{"compound": "cubic N1 O3 Sc4", "space_group": "Pm-3m", "method": "vdW-DF-C09", "unit cell volume (Z = 1) [Å³]": 87.08, "volume per atom [Å³]": 10.88}